{"compound": "monoclinic ZnCdHgO3", "space_group": "C2/m", "method": "MACE-MPA-0 (machine-learned potential)", "G_VRH [GPa]": 24.01, "polycrystalline Young's modulus (Hill) [GPa]": 66.89, "highest Γ-point phonon frequency of the simulation cell [cm⁻¹]": 623.5, "polycrystalline Poisson's ratio ν (Hill average)": 0.393, "longitudinal acoustic velocity (polycrystalline average) [km s⁻¹]": 4.051, "polycrystalline shear wave velocity [km s⁻¹]": 1.702}
{"compound": "rhombohedral KCuCl2", "space_group": "R-3m", "system": "(0001)-plane biaxial strain: -1%", "method": "B1WC", "calculated VBM–CBM gap [eV]": 4.8}
{"compound": "hexagonal ZnTi4N3", "space_group": "P6_3/mmc", "method": "DFT-r2SCAN", "λ": 0.73, "relative contribution of the three lowest phonon branches to λ [%]": 42, "superconducting critical temperature T_c [K]": 4.8, "anisotropic superconducting transition temperature [K]": 7.6, "superconducting transition temperature from the McMillan formula [K]": 5.9, "critical temperature T_c estimated with the Allen–Dynes equation [K]": 6.1}
{"compound": "Mg2La3Zn", "space_group": "Cmmm", "method": "DFT-r2SCAN", "EPC constant λ": 0.804, "electron mean free path (EMFP) at 300 K [nm]": 2.022}